We ran r2SCAN meta-GGA on Cu2Rh5La2Sb (space group P4/mbm) and found that its magnitude of CQ(Cu) is 35.1 MHz, its max. NQR freq. (Cu) is 18.1 MHz, its electric field gradient Vzz at Sb is 5.34 ×10²¹ V/m², its asymmetry parameter η of the Sb EFG tensor is 0.00, its magnitude of CQ(Sb) is 70.2 MHz and its max. NQR freq. (Sb) is 21.1 MHz.
We ran r2SCAN+rVV10 on UO2Br (space group Cmcm) and found that its electric field gradient Vzz at Br is -13.6 ×10²¹ V/m², its asymmetry parameter η of the Br EFG tensor is 0.19, its magnitude of CQ(Br) is 102 MHz and its max. NQR freq. (Br) is 51.2 MHz.
When AcF2I (space group P-3m1) is calculated with HSE06+D3(BJ) (remark: without LO-TO splitting), the highest Γ-point phonon frequency is 333 cm⁻¹.
We ran r2SCAN meta-GGA on PdAuZnAl (space group F-43m) and found that its nearest-neighbour bond length d(Au–Zn) is 2.68 Å, its nearest-neighbour bond length d(Pd–Al) is 2.68 Å and its nearest-neighbour bond length d(Pd–Zn) is 2.68 Å.